Computed values

| compound | symmetry | theory | remark | result |
|---|---|---|---|---|
| Ir3Ni2 | R-3m | MS0 | doubtful; another spin order may be lower | magnetic moment 1.47 μB/formula unit |
| Cu2NiAlS4 | I-4 | DFT-r2SCAN | - | magnetic moment 0.00 μB/formula unit |
| CoFe3O6 | R3 | r2SCAN+rVV10 | - | net magnetic moment 5.0 μB per formula unit |
| Na3MnSiO4(CO3) | P2_1/m | r2SCAN+U | - | net magnetic moment 0.00 μB per formula unit |